Calculated properties

compound  space group  system  method  remark  result
tetragonal HfInCuS4 (1 1 0) surface  P4122  -  r2SCAN+rVV10  -  surface ionization potential 5.58 eV
trigonal AlKSiO4 (11-20) surface  P31c  terminated by O over O and KAlSiO, from the bulk band edges  DFT (r2SCAN)  -  surface ionization potential 7.54 eV
rhombohedral TiNiF6 (01-12) surface  R-3  -  r2SCAN+U  -  surface ionization potential 9.23 eV
triclinic NiCu4Si2S7 (-1 1 1) surface  P1  terminated by S over Cu and S, from the bulk band edges  DFT (r2SCAN)  -  surface ionization potential 5.76 eV
Dion–Jacobson Ta2NdRbO7 (1 0 0) surface  P4/mmm  terminated by RbNdO2 over Ta2O5, from the bulk band edges  hybrid DFT (HSE06)  4f levels left out  surface ionization potential 5.41 eV
AgInSe2  R-3m  (11-20) surface, 3.9 Å film  DFT (PBEsol)  -  surface ionization potential 5.92 eV
monoclinic Bi3AsS6 (0 0 1) surface  P21/m  terminated by S over Bi, from the bulk band edges  hybrid DFT (HSE06)  -  surface ionization potential 5.69 eV
bonshtedtite (sodium iron carbonophosphate)  -  (0 0 1) facet, terminated by NaO over C and O, from the bulk band edges  hybrid DFT (HSE06)  -  surface ionization potential 3.57 eV
monoclinic AuY2P2O (1 1 0) surface  C2/m  7.7-Å-thick slab  SG4  -  surface ionization potential 3.36 eV
orthorhombic ZnHg2Se3 (0 1 0) surface  Imm2  -  DFT (r2SCAN)  -  surface ionization potential 5.66 eV
alpha-strontium cyanamide (1 0 0) surface  -  terminated by N over C, from the bulk band edges  DFT (r2SCAN)  -  surface ionization potential 5.00 eV
trigonal Ga3NaN3H (11-20) surface  P3m1  -  DFT (r2SCAN)  -  surface ionization potential 3.79 eV
RbCd(CO3)F  P-6m2  (0001) surface, ending in CdCO3 over RbF, from the bulk band edges  DFT (r2SCAN)  -  surface ionization potential 6.30 eV
MoSi2O6  C2/c  (100) surface, ending in O over Mo, from the bulk band edges  r2SCAN+U  -  surface ionization potential 5.83 eV
BiSb3SeTe5  -  sheet  DFT (r2SCAN)  doubtful  ionization potential 5.10 eV
BaMgPt2O6  P63/mcm  (0001) surface  DFT (r2SCAN)  -  surface ionization potential 2.18 eV